First-principles data

YGe3 in Cmcm by DFT-r2SCAN => hyperbolic bandwidth 0.00 eV, absorptive part ε2 of the interband dielectric function averaged from 800 to 2500 nm 42
La6Ru2Sn in C2/m by DFT-r2SCAN => hyperbolic bandwidth 0.00 eV, absorptive part ε2 of the interband dielectric function averaged from 800 to 2500 nm 40